{"compound": "WTi5", "space_group": "R32", "system": "with the lattice vectors of WAl5", "method": "PBEsol", "density of states N(E) averaged over approximately EF ± 0.2 eV [states/eV per atom]": 1.230}
{"compound": "Zr4W", "space_group": "I4/m", "method": "r²SCAN", "density of states N(E) averaged over approximately EF ± 0.2 eV [states/eV per atom]": 1.166}
{"compound": "LaAl4", "space_group": "I4/mmm", "method": "WC", "density of states N(E) averaged over approximately EF ± 0.2 eV [states/eV per atom]": 0.495}
{"compound": "Zr2W2N3", "space_group": "C2/m", "system": "uniaxially strained by +1.6% along [100]", "method": "BLYP", "density of states N(E) averaged over approximately EF ± 0.2 eV [states/eV per atom]": 0.256}
{"compound": "HfRuFeGa", "space_group": "F-43m", "system": "(110) surface, 4.3 Å thick film", "method": "SOGGA", "density of states N(E) averaged over approximately EF ± 0.2 eV [states/eV per atom]": 1.196, "spin polarisation of the electronic states near the Fermi level [%]": -57.93, "maximum spin magnetic moment on a single atom [μ_B]": 2.122}
{"compound": "HfNbMn2", "space_group": "P4/mmm", "method": "PBEsol+SOC", "density of states N(E) averaged over approximately EF ± 0.2 eV [states/eV per atom]": 0.776, "maximum spin magnetic moment on a single atom [μ_B]": 0.312, "magnitude of the largest atomic orbital magnetic moment [μ_B]": 0.006}
{"compound": "Hf3Cu2", "space_group": "I4/mmm", "system": "at 4 gigapascals", "method": "HSE06", "density of states N(E) averaged over approximately EF ± 0.2 eV [states/eV per atom]": 0.528}
{"compound": "Cd2SnO3", "space_group": "P-3m1", "method": "optPBE-vdW", "density of states N(E) averaged over approximately EF ± 0.2 eV [states/eV per atom]": 0.143}
{"compound": "PbSi9", "space_group": "Imm2", "method": "PBEsol", "density of states N(E) averaged over approximately EF ± 0.2 eV [states/eV per atom]": 0.070, "G_VRH [GPa]": 49.20, "Hill-averaged Young's modulus [GPa]": 123.1, "VRH Poisson's ratio": 0.251, "polycrystalline longitudinal elastic wave velocity vl [km s⁻¹]": 6.459, "polycrystalline transverse sound velocity [km s⁻¹]": 3.723}
{"compound": "MoRh2Co", "space_group": "I4/mmm", "method": "r²SCAN", "density of states N(E) averaged over approximately EF ± 0.2 eV [states/eV per atom]": 0.565, "mean magnitude of the group velocity on the Fermi surface [10⁵ m/s]": 4.701, "spin polarisation of the electronic states near the Fermi level [%]": -10.55, "maximum spin magnetic moment on a single atom [μ_B]": 1.863}
{"compound": "CaRuCoAs2", "space_group": "I-4m2", "system": "(100) surface, 4.0 Å film", "method": "PBEsol", "density of states N(E) averaged over approximately EF ± 0.2 eV [states/eV per atom]": 0.822, "spin polarisation of the electronic states near the Fermi level [%]": -53.51, "maximum spin magnetic moment on a single atom [μ_B]": 0.555}
{"compound": "WMnFeAl", "space_group": "F-43m", "system": "(110) surface, 6.2 Å thick film", "method": "PBEsol", "density of states N(E) averaged over approximately EF ± 0.2 eV [states/eV per atom]": 0.943, "spin polarisation of the electronic states near the Fermi level [%]": -15.88, "maximum spin magnetic moment on a single atom [μ_B]": 2.316}
{"compound": "Sb4AlNAs4", "space_group": "I-4", "system": "uniaxially strained by -1% along [110]", "method": "r²SCAN", "density of states N(E) averaged over approximately EF ± 0.2 eV [states/eV per atom]": 0.073, "strain energy per atom [meV/atom]": 0.308, "uniaxial stress (tension positive) [GPa]": -0.392}
{"compound": "Mn2Al", "space_group": "I4/mmm", "method": "r²SCAN", "density of states N(E) averaged over approximately EF ± 0.2 eV [states/eV per atom]": 0.922, "mean magnitude of the group velocity on the Fermi surface [10⁵ m/s]": 2.259}
{"compound": "CdAg6Al", "space_group": "P4/mmm", "method": "rev-vdW-DF2", "density of states N(E) averaged over approximately EF ± 0.2 eV [states/eV per atom]": 0.278}
{"compound": "Zn3InSnSe2", "space_group": "R-3m", "method": "r²SCAN", "density of states N(E) averaged over approximately EF ± 0.2 eV [states/eV per atom]": 0.169}